First-principles data

Calculations on conduction electrons in hexagonal BaAgBi (P6₃/mmc) with r2SCAN+SOC (remark: The undoped crystal's own electrons and holes change the coefficient by 10 μV/K or more up to 10¹⁹ per cm³ at 300 K, up to 10²⁰ at 600 K and up to 10²⁰ at 900 K, and the second set's often at heavier doping and lower temperature too. Those values hang on the overlap, and on giving electrons and holes the same relaxation time. r2SCAN can close a real gap) yield a maximum power factor divided by relaxation time at room temperature with a Seebeck coefficient magnitude of at least 100 μV/K of 15 ×10¹⁰ W/(m K² s).

With r2SCAN+rVV10, we obtain for monoclinic Y₄SiSbSe₂ (P2/m) a Bader volume averaged over Y sites of 16.2 Å^3, a Bader volume averaged over Si sites of 34.8 Å^3, a Bader volume averaged over Sb sites of 38.9 Å^3 and a Bader volume averaged over Se sites of 33.4 Å^3.